DFT results

## Ag2Ga2SeS3 (C2), neutral Ag vacancy, Ag-rich
r²SCAN results
unrelaxed E_form: 1.17 eV

## Zr5Ge4 (P41212), V_Ge×, site 8b at 0.14 0.8 0.92, Ge-rich
r²SCAN results
unrelaxed E_form: 3.67 eV
net magnetic moment change Δμ: 0.0 Bohr magnetons

## Rb2CdP2O7 (P21/c), neutral P vacancy, site 4e at 0.25 0.75 0.59, P-rich
r²SCAN results
unrelaxed E_form: 16.08 eV
net magnetic moment change Δμ: 1 Bohr magnetons

## Nb14S5 (Pnma), V_Nb×, site 4c at 0.3 0.25 0.53, Nb-rich
r²SCAN results
unrelaxed E_form: 0.84 eV
net magnetic moment change Δμ: 0.0 Bohr magnetons

## CaCu2O4 (I41/a), V_O×, O-rich
r²SCAN results
unrelaxed E_form: 2.72 eV

## La2AuP2O (C2/m), V_P×, site 4i at 0.45 0 0.86, P-rich
r²SCAN results
unrelaxed E_form: 2.26 eV

## ordered Hf0.5Ti1.5P (I4mm), V_Hf×, Hf-rich
r²SCAN results
unrelaxed E_form: 3.68 eV

## LaMo6Se8 (R-3), V_La×, La-rich
r²SCAN results
unrelaxed E_form: 5.31 eV